CsSr2Cr2F11 in I4/mmm / r2SCAN+U / Cr–F nearest-neighbor distance: 1.88 angstrom / Sr–F nearest-neighbor distance: 2.64 angstrom / Cs–F nearest-neighbor distance: 3.05 angstrom
ZrLiSbS<sub>4</sub> in Imma / DFT-r2SCAN / Li–S nearest-neighbor distance: 2.47 angstrom / Zr–S nearest-neighbor distance: 2.56 angstrom / Sb–S nearest-neighbor distance: 2.71 angstrom